Calculated properties

crystal, space group, method, result
Cu2CdSiSe4, I-42m, HSEsol, theoretical min. direct gap 1.55 eV; ρ_calc 5.53 g/cm³; decomposition energy ΔEd (compound minus competing phases) -22 meV atom⁻¹
rhodium triarsenide, Im-3, HSE06, theoretical min. direct gap 0.05 eV
CsBiCdSeS2, Cmcm, HSE06, theoretical min. direct gap 2.05 eV
HfF4, I4/mmm, PBE, theoretical min. direct gap 5.24 eV